Ba2MgAg7 (space group P-4m2) by r²SCAN → calculated E_gap 0.00 eV
RbLiSeO3·2H2O (space group P1) by r²SCAN → calculated E_gap 5.02 eV
CsCuPaTe4 (space group P2_1/m) by HSE → calculated E_gap 0.00 eV
CdZnSi2As4 (space group I-4), +1% biaxial strain in the (100) plane by TASK → calculated E_gap 1.90 eV
MgLaPtIn3 (space group Pmma) by PBEsol+SOC → calculated E_gap 0.00 eV
AgCuHgSnTe4 (space group I-4) by HSE → calculated E_gap 0.26 eV
Ag3Bi (space group P6_3/mmc) by HSE → calculated E_gap 0.00 eV
Mg2STe (space group I-42d) by HSE → calculated E_gap 3.35 eV
CmSeI (space group Pmmn) by r2SCAN+rVV10 → calculated E_gap 2.44 eV
BeSiSb2 (space group I-42d) by G0W0 with spin-orbit coupling → calculated E_gap 0.92 eV
ZrSnF6 (space group P2/c) by HSE → calculated E_gap 5.03 eV
scheelite-type NaTcO4 (space group I41/a) by HSE → calculated E_gap 4.21 eV
silver vanadium trioxide (space group R-3) by GGA-PBEsol → calculated E_gap 1.33 eV
NbSiAs (space group P4/nmm), keeping the NbSiSb lattice by MS1 → calculated E_gap 0.00 eV [experiment: unstrained NbSiAs (PbFCl type, P4/nmm): band gap 0 eV (a metal, no gap)]
BaSrPtBr (space group P2_1/m), keeping the BaSrPtI lattice by HSE → calculated E_gap 0.00 eV
HgCdTe2 (space group Pmn2_1) by r2SCAN+rVV10 → calculated E_gap 0.31 eV
CdIn4P4S (space group R3m) by GW (G0W0 from r2SCAN) → calculated E_gap 1.35 eV
CaNi2PdO6 (space group Cmmm) by r2SCAN+U → calculated E_gap 0.00 eV
molybdenum(IV) chloride (space group C2/m) by HSE → calculated E_gap 1.00 eV
K2Co3AcF12 (space group R-3) by HSE → calculated E_gap 0.00 eV
GeSb3Te6 (space group R-3m) by HSE → calculated E_gap 0.00 eV
Ag2GaSe3 (space group Cc) by HSE → calculated E_gap 0.00 eV
ScBeAlC2 (space group P3m1) by HSE → calculated E_gap 1.02 eV
hafnium titanate (space group Cmmm) by HSE → calculated E_gap 3.74 eV [experiment: HfTiO4 (orthorhombic, Pbcn): optical gap 3.42 eV (film, annealed, indirect allowed transition, XPS Hf:Ti 0.38:0.62, optical absorption)]